First-principles data

Crystal & Space group & Theory & Result \\
\hline
Gd$_{6}$FeCl$_{10}$ & P$\bar{1}$, triclinic & r²SCAN+rVV10 & Gd 5d orbital occupancy per atom 1.8; occupied Gd 5d band center relative to the valence band maximum -3.28 eV; Gd 4f orbital occupancy per atom 7.1; occupied Gd 4f band center relative to the valence band maximum -6.00 eV; Fe 3d orbital occupancy per atom 6.9; occupied Fe 3d band center relative to the valence band maximum -1.77 eV \\
Mn3Ga & P4mm & DFT-r2SCAN & Mn 3d orbital occupancy per atom 5.7; centroid of the occupied Mn 3d PDOS (E$_{F}$ = 0) -2.72 eV; Ga 4s orbital occupancy per atom 1.4; centroid of the occupied Ga 4s PDOS (E$_{F}$ = 0) -7.12 eV; Ga 4p orbital occupancy per atom 2.9; centroid of the occupied Ga 4p PDOS (E$_{F}$ = 0) -3.26 eV \\
CsTlPb2Cl6 & Amm2 & r²SCAN+rVV10 & Cs 5p orbital occupancy per atom 6.0; occupied Cs 5p band center relative to the valence band maximum -7.50 eV; Tl 6s orbital occupancy per atom 2.0; occupied Tl 6s band center relative to the valence band maximum -4.23 eV; Tl 6p orbital occupancy per atom 0.6; Pb 6s orbital occupancy per atom 2.0 \\
LaPdSi & P2$_{1}$/c, monoclinic & DFT-r2SCAN & Si 3p orbital occupancy per atom 2.9; centroid of the occupied Si 3p PDOS (E$_{F}$ = 0) -2.58 eV \\
Mg$_{3}$Ir$_{2}$PtIn$_{3}$ & P$\bar{6}$2m, hexagonal & DFT-r2SCAN & Ir 5d orbital occupancy per atom 8.3; centroid of the occupied Ir 5d PDOS (E$_{F}$ = 0) -2.38 eV; Pt 5d orbital occupancy per atom 9.3; centroid of the occupied Pt 5d PDOS (E$_{F}$ = 0) -3.47 eV; In 5s orbital occupancy per atom 1.3; centroid of the occupied In 5s PDOS (E$_{F}$ = 0) -6.26 eV \\
C$_{9}$H$_{7}$ClN$_{2}$S$_{2}$ & P2$_{1}$, monoclinic & r²SCAN+rVV10 & C 2p orbital occupancy per atom 2.7; occupied C 2p band center relative to the valence band maximum -5.42 eV; H 1s orbital occupancy per atom 0.7; occupied H 1s band center relative to the valence band maximum -6.10 eV; N 2p orbital occupancy per atom 3.5; occupied N 2p band center relative to the valence band maximum -3.85 eV \\
Y$_{4}$P$_{3}$S & I4/mmm, tetragonal & DFT-r2SCAN & Y 4d orbital occupancy per atom 2.0; P 3p orbital occupancy per atom 4.0; centroid of the occupied P 3p PDOS (E$_{F}$ = 0) -3.05 eV; S 3p orbital occupancy per atom 4.7; centroid of the occupied S 3p PDOS (E$_{F}$ = 0) -4.96 eV \\
Rh$_{3}$InC & Pm$\bar{3}$m, cubic & DFT-r2SCAN & Rh 4d orbital occupancy per atom 8.1; centroid of the occupied Rh 4d PDOS (E$_{F}$ = 0) -2.85 eV; In 5s orbital occupancy per atom 1.1; centroid of the occupied In 5s PDOS (E$_{F}$ = 0) -6.95 eV; In 5p orbital occupancy per atom 1.9; centroid of the occupied In 5p PDOS (E$_{F}$ = 0) -3.99 eV \\